First-principles data

crystal, symmetry, system, functional, energy of adsorption of OH from the D4-corrected HSE06 hybrid functional [eV]
bismuth tetroxide (BiO₂), C2/c, "(111̄) surface plane, slab: large", the study of adsorption in HSE06+D4 (starting from r2SCAN's structures), 1.18